[r2SCAN+rVV10] CoAl(110) on Pb-ended PbTiO3(100) (tetragonal perovskite structure) (remark: the interface didn't stay intact; this method failed its lab check): separation work = 0.80 J m⁻², W_ad (capped at 2γ_metal) = 0.80 J m⁻², angle of contact = 134 °